DFT results

As on Se's site in orthorhombic Bi2Se3 (Pnma) (site 4c at 0.37 0.25 0.55) was studied in HSE06, where its (3+/+) transition level above the valence band equals 0.62 eV, its (3+/+) transition level below the conduction band equals 0.91 eV, its (+/-) transition level above the valence band equals 0.85 eV and its (+/-) transition level below the conduction band equals 0.67 eV. ZrTiSi2O8 (I-4m2, tetragonal) (temperature: 300) was studied in Boltzmann equation in PET-MAD, on a structure that the potential relaxed and DFT didn't, where its relative coherence contribution to the lattice thermal conductivity at 300 K (BTE, machine-learned potential) equals 4.20 %, its proportion of heat-carrying phonon scattering due to 4-phonon interactions at 300 K (Peierls-Boltzmann equation, machine-learning force field) equals 4.6 %, its thermal-conductivity-weighted median phonon mean free path at 300 K from the BTE with a machine-learning interatomic potential equals 27.0 nm, its a-axis lattice thermal conductivity at 300 K (BTE, machine-learned potential) equals 10.93 W/m-K, its κph,b (300 K, MLIP + BTE) equals 10.93 W/m-K and its lattice thermal conductivity along the c axis at 300 K (BTE, MLIP) equals 12.14 W/m-K. Within r2SCAN, intermetallic Sr2PdCu4Ga3 (P-4m2, tetragonal) is found to have an orbital-resolved DOS at EF for Sr 4d (eV⁻¹ per Sr atom) of 0.43, an orbital-resolved DOS at EF for Pd 4d (eV⁻¹ per Pd atom) of 0.24, an orbital-resolved DOS at EF for Cu 3d (eV⁻¹ per Cu atom) of 0.12, an orbital-resolved DOS at EF for Ga 4s (eV⁻¹ per Ga atom) of 0.063 and an orbital-resolved DOS at EF for Ga 4p (eV⁻¹ per Ga atom) of 0.66. La2Co3RuAs4 (lanthanum cobalt ruthenium arsenide) (P-4m2, tetragonal) was studied in r2SCAN, where its modulus of elasticity in shear equals 72.9 GPa, its Young's modulus (Y) equals 185 GPa, its transverse contraction ratio equals 0.27, its mass per unit volume equals 8.36 g/cc, its B equals 133 GPa and its AU equals 0.13. Within r2SCAN+U, MgMn2O4 (I41/a) is found to have a magnitude of the Mn quadrupole coupling constant of 17.8 MHz, a highest Mn NQR frequency of 4.87 MHz, a zz component of the O electric-field-gradient tensor in its principal axis system of -3.31 ×10²¹ V/m², an asymmetry parameter of the electric field gradient at O of 0.54, a magnitude of the O quadrupole coupling constant of 2.05 MHz and a highest O NQR frequency of 0.585 MHz. Within HSE06, the (100) face of lanthanum(III) sulfate (C2/c, monoclinic) (a half-occupied layer of O termination above S, from the bulk band edges) is found to have a surface EA of 2.9 eV. intermetallic V2WIn (P4/mmm, tetragonal) (keeping the Ti2WIn lattice) was studied in HSE06, where its theoretical bandgap energy equals 0.0 eV. Th2PuO6 (thorium plutonium oxide) (P-3m1, trigonal) was studied in r2SCAN+U, where its heat of formation equals -4.1 eV per atom.